DFT results

At the r²SCAN level, NbI4 [Cc] shows a computed band-gap energy of 0.5 eV.

Experiment gives unstrained SrS (rock salt, Fm-3m) a band gap of 4.3 eV (indirect). At the GGA-PBE level, rock-salt SrS [Fm-3m] (-1.5% biaxial strain in the (001) plane) shows a computed band-gap energy of 2.4 eV.

Experiment gives MgSiN2 (Pna21) a band gap of 5.6 eV (X-ray emission and absorption). At the DD-r2SCANH level, orthorhombic MgSiN2 shows a computed band-gap energy of 6.6 eV.

At the HSE level, Ba2NCl [R-3m] shows a computed band-gap energy of 1.9 eV.